Simulation summary

FeH2Cl2 in Cccm, No. 66 was studied in r²SCAN+U+rVV10, where its shortest H–H distance equals 0.75 Å and its minimum Fe–Cl interatomic distance equals 2.32 Å. Within DFT (r2SCAN), Ru3Sr4O12 in Pmn21, No. 31 is found to have a minimum Ru–O interatomic distance of 1.81 Å and a minimum Sr–O interatomic distance of 2.47 Å. MnHfGe in I4/mmm, No. 139 was studied in DFT (r2SCAN), where its minimum Mn–Ge interatomic distance equals 2.62 Å and its minimum Hf–Ge interatomic distance equals 2.75 Å. Within DFT (r2SCAN), Ni2Ta4N in Fd-3m, No. 227 is found to have a minimum Ta–N interatomic distance of 2.15 Å and a minimum Ta–Ni interatomic distance of 2.48 Å. CuCoY3 in C2/m, No. 12 was studied in DFT (r2SCAN), where its shortest Co–Co distance equals 2.19 Å, its shortest Cu–Cu distance equals 2.43 Å and its minimum Y–Co interatomic distance equals 2.75 Å. Within DFT (r2SCAN), Sn4Au3PtLa2 in P-4m2, No. 115 is found to have a minimum Au–Sn interatomic distance of 2.65 Å, a minimum Pt–Sn interatomic distance of 2.70 Å and a minimum La–Pt interatomic distance of 3.46 Å. Within DFT (r2SCAN), URhS3 in Pnma, No. 62 is found to have a minimum Rh–S interatomic distance of 2.36 Å and a minimum U–S interatomic distance of 2.70 Å. Within DFT (r2SCAN), Ir2KF11 in I4/mcm, No. 140 is found to have a minimum Ir–F interatomic distance of 1.85 Å and a minimum K–F interatomic distance of 2.75 Å. Mg2Co2Al in Immm was studied in DFT (r2SCAN), where its shortest Co–Co distance equals 2.36 Å, its minimum Co–Al interatomic distance equals 2.40 Å and its minimum Mg–Co interatomic distance equals 2.68 Å. Within r²SCAN+rVV10, AmTl2P2S7 in C2/m, No. 12 is found to have a minimum P–S interatomic distance of 2.00 Å, a minimum Am–S interatomic distance of 2.85 Å and a minimum Tl–S interatomic distance of 3.18 Å. VCuFrF6 in Imma, No. 74 was studied in r²SCAN+U, where its minimum Cu–F interatomic distance equals 1.89 Å, its minimum V–F interatomic distance equals 1.91 Å and its minimum Fr–F interatomic distance equals 3.15 Å. Within DFT (r2SCAN), Zn2Au6Pd in C2/m, No. 12 is found to have a minimum Au–Zn interatomic distance of 2.61 Å and a minimum Pd–Au interatomic distance of 2.82 Å. MnBiSe2Br in Pnma, No. 62 was studied in r²SCAN+rVV10, where its minimum Mn–Se interatomic distance equals 2.63 Å, its minimum Mn–Br interatomic distance equals 2.68 Å and its minimum Bi–Se interatomic distance equals 2.72 Å. Within DFT (r2SCAN), Sc2ZnSn in P4/mmm is found to have a minimum Sc–Sn interatomic distance of 3.04 Å and a minimum Sc–Zn interatomic distance of 3.04 Å. Within DFT (r2SCAN), Ti3VMo in P21/m is found to have a minimum V–Mo interatomic distance of 2.55 Å and a minimum Ti–Mo interatomic distance of 2.64 Å. K2UB2O7 in C2/c was studied in DFT (r2SCAN), where its minimum B–O interatomic distance equals 1.35 Å, its minimum U–O interatomic distance equals 1.84 Å and its minimum K–O interatomic distance equals 2.72 Å. AuAgK2Cl6 in C2/m, No. 12 was studied in r²SCAN+rVV10, where its minimum Au–Cl interatomic distance equals 2.33 Å, its minimum Ag–Cl interatomic distance equals 2.42 Å and its minimum K–Cl interatomic distance equals 3.18 Å. TaNp2Na3N6 in C2/m, No. 12 was studied in DFT (r2SCAN), where its minimum Ta–N interatomic distance equals 2.13 Å, its minimum Np–N interatomic distance equals 2.21 Å and its minimum Na–N interatomic distance equals 2.56 Å. Hf(SO4)2·4H2O in Fddd was studied in r²SCAN+rVV10, where its minimum H–O interatomic distance equals 0.98 Å, its minimum S–O interatomic distance equals 1.47 Å and its minimum Hf–O interatomic distance equals 2.16 Å. Within DFT (r2SCAN), Pd5YCa4 in P4/mmm, No. 123 is found to have a minimum Y–Pd interatomic distance of 2.96 Å and a minimum Ca–Pd interatomic distance of 3.03 Å. Zn2Rh2Sr3 in Pbcm, No. 57 was studied in DFT (r2SCAN), where its minimum Rh–Zn interatomic distance equals 2.56 Å, its minimum Sr–Rh interatomic distance equals 3.00 Å and its minimum Sr–Zn interatomic distance equals 3.01 Å. C15H10N2S in P-1 was studied in r²SCAN+rVV10, where its minimum H–N interatomic distance equals 1.03 Å, its minimum C–H interatomic distance equals 1.08 Å, its minimum C–N interatomic distance equals 1.16 Å, its shortest C–C distance equals 1.39 Å and its minimum C–S interatomic distance equals 1.74 Å. Within DFT (r2SCAN), V4Zn2CN in P-3m1 is found to have a minimum V–N interatomic distance of 1.98 Å, a minimum V–C interatomic distance of 2.00 Å and a minimum V–Zn interatomic distance of 2.72 Å. Within DFT (r2SCAN), PtAcGeO6 in P312, No. 149 is found to have a minimum Ge–O interatomic distance of 1.90 Å, a minimum Pt–O interatomic distance of 1.98 Å and a minimum Ac–O interatomic distance of 2.53 Å. Within DFT (r2SCAN), IrPtAl2 in Cmmm is found to have a minimum Ir–Al interatomic distance of 2.64 Å and a minimum Pt–Al interatomic distance of 2.64 Å. Within DFT (r2SCAN), ZrMnGe in P4/nmm is found to have a minimum Mn–Ge interatomic distance of 2.62 Å and a minimum Zr–Ge interatomic distance of 2.81 Å. Within DFT (r2SCAN), Cu2Pt2Ni in C2/m, No. 12 is found to have a minimum Pt–Cu interatomic distance of 2.58 Å and a minimum Ni–Pt interatomic distance of 2.59 Å. RhGaMgO4 in P4122, No. 91 was studied in DFT (r2SCAN), where its minimum Mg–O interatomic distance equals 1.98 Å, its minimum Ga–O interatomic distance equals 1.99 Å and its minimum Rh–O interatomic distance equals 2.05 Å. IrNiSr2 in R3m, No. 160 was studied in r²SCAN+rVV10, where its minimum Ni–Ir interatomic distance equals 2.40 Å, its minimum Sr–Ir interatomic distance equals 3.12 Å and its minimum Sr–Ni interatomic distance equals 3.12 Å. Within DFT (r2SCAN), Ta2Fe3Co in P63/mmc is found to have a shortest Fe–Fe distance of 2.39 Å, a minimum Fe–Co interatomic distance of 2.43 Å and a minimum Ta–Fe interatomic distance of 2.77 Å. Within r²SCAN+rVV10, Ba4SnSb4 in P42/nmc is found to have a minimum Sn–Sb interatomic distance of 2.83 Å and a minimum Ba–Sn interatomic distance of 3.50 Å. Within DFT (r2SCAN), AcH(CN2) in P21/m, No. 11 is found to have a minimum C–N interatomic distance of 1.23 Å and a minimum Ac–H interatomic distance of 2.44 Å.